DFT results

With r2SCAN, we obtain for orthorhombic BaPd5Bi2 (Immm) a partial DOS of Ba 5d states at EF per eV and Ba atom of 0.44, a partial DOS of Pd 4d states at EF per eV and Pd atom of 0.32, a partial DOS of Bi 6s states at EF per eV and Bi atom of 0.055 and a partial DOS of Bi 6p states at EF per eV and Bi atom of 0.60.
Calculations on rhombohedral Nb2MnFe3 (R-3m) with r2SCAN yield a partial DOS of Nb 4d states at EF per eV and Nb atom of 0.83, a partial DOS of Mn 3d states at EF per eV and Mn atom of 0.80 and a partial DOS of Fe 3d states at EF per eV and Fe atom of 0.50.
With r2SCAN, we obtain for Pd2HfSn (Pmmn) a partial DOS of Pd 4d states at EF per eV and Pd atom of 0.16, a partial DOS of Hf 5d states at EF per eV and Hf atom of 0.61, a partial DOS of Sn 5s states at EF per eV and Sn atom of 0.011 and a partial DOS of Sn 5p states at EF per eV and Sn atom of 0.18.
Calculations on hexagonal BaIrO3 (P6_3/mmc) with r2SCAN yield a partial DOS of Ba 5d states at EF per eV and Ba atom of 0.050, a partial DOS of Ir 5d states at EF per eV and Ir atom of 1.17 and a partial DOS of O 2p states at EF per eV and O atom of 0.37.
With r2SCAN, we obtain for rhombohedral BaCaLa2In4 (R-3m) a partial DOS of Ba 5d states at EF per eV and Ba atom of 0.60, a partial DOS of Ca 3d states at EF per eV and Ca atom of 0.31, a partial DOS of La 5d states at EF per eV and La atom of 0.77, a partial DOS of La 4f states at EF per eV and La atom of 0.12, a partial DOS of In 5s states at EF per eV and In atom of 0.042 and a partial DOS of In 5p states at EF per eV and In atom of 0.46.
Calculations on hexagonal BaMg6Sn4 (P-6m2) with r2SCAN yield a partial DOS of Ba 5d states at EF per eV and Ba atom of 0.33, a partial DOS of Sn 5s states at EF per eV and Sn atom of 0.047 and a partial DOS of Sn 5p states at EF per eV and Sn atom of 0.33.
With r2SCAN, we obtain for tetragonal Mg2Ag9In (P4/mmm) a partial DOS of Ag 4d states at EF per eV and Ag atom of 0.035, a partial DOS of In 5s states at EF per eV and In atom of 0.077 and a partial DOS of In 5p states at EF per eV and In atom of 0.52.
With r2SCAN, we obtain for monoclinic Hf2Au6In (C2/m) a partial DOS of Hf 5d states at EF per eV and Hf atom of 0.50, a partial DOS of Au 5d states at EF per eV and Au atom of 0.048, a partial DOS of In 5s states at EF per eV and In atom of 0.056 and a partial DOS of In 5p states at EF per eV and In atom of 0.13.
Calculations on Ni6Ge2Sb (P-62m) with r2SCAN yield a partial DOS of Ni 3d states at EF per eV and Ni atom of 0.32, a partial DOS of Ge 4s states at EF per eV and Ge atom of 0.044, a partial DOS of Ge 4p states at EF per eV and Ge atom of 0.21, a partial DOS of Sb 5s states at EF per eV and Sb atom of 0.030 and a partial DOS of Sb 5p states at EF per eV and Sb atom of 0.20.
Calculations on rhombohedral ScZr4Pt5Sn5 (R3m) with r2SCAN yield a partial DOS of Sc 3d states at EF per eV and Sc atom of 0.91, a partial DOS of Zr 4d states at EF per eV and Zr atom of 0.45, a partial DOS of Pt 5d states at EF per eV and Pt atom of 0.063, a partial DOS of Sn 5s states at EF per eV and Sn atom of 0.007 and a partial DOS of Sn 5p states at EF per eV and Sn atom of 0.20.
With r2SCAN, we obtain for hexagonal Ca3AgIn3Sn2 (P-62m) a partial DOS of Ca 3d states at EF per eV and Ca atom of 0.16, a partial DOS of Ag 4d states at EF per eV and Ag atom of 0.040, a partial DOS of In 5s states at EF per eV and In atom of 0.076, a partial DOS of In 5p states at EF per eV and In atom of 0.20, a partial DOS of Sn 5s states at EF per eV and Sn atom of 0.028 and a partial DOS of Sn 5p states at EF per eV and Sn atom of 0.21.
With r2SCAN, we obtain for Ni7Ir (Fm-3m) a partial DOS of Ni 3d states at EF per eV and Ni atom of 1.22 and a partial DOS of Ir 5d states at EF per eV and Ir atom of 1.03.
With r2SCAN, we obtain for BaPt6B3 (P1) a partial DOS of Ba 5d states at EF per eV and Ba atom of 0.22, a partial DOS of Pt 5d states at EF per eV and Pt atom of 0.21 and a partial DOS of B 2p states at EF per eV and B atom of 0.19.
Calculations on Rb2CeCu3Te5 (C2/m) with r2SCAN+rVV10 yield a partial DOS of Ce 5d states at EF per eV and Ce atom of 0.075, a partial DOS of Ce 4f states at EF per eV and Ce atom of 1.92, a partial DOS of Cu 3d states at EF per eV and Cu atom of 0.021, a partial DOS of Te 5s states at EF per eV and Te atom of 0.011 and a partial DOS of Te 5p states at EF per eV and Te atom of 0.29.
Calculations on cubic Nb3Co2Si (Fd-3m) with r2SCAN yield a partial DOS of Nb 4d states at EF per eV and Nb atom of 0.90, a partial DOS of Co 3d states at EF per eV and Co atom of 0.74 and a partial DOS of Si 3p states at EF per eV and Si atom of 0.12.
With r2SCAN, we obtain for Sr2Au2Sn3 (Cmcm) a partial DOS of Sr 4d states at EF per eV and Sr atom of 0.34, a partial DOS of Au 5d states at EF per eV and Au atom of 0.094, a partial DOS of Sn 5s states at EF per eV and Sn atom of 0.030 and a partial DOS of Sn 5p states at EF per eV and Sn atom of 0.41.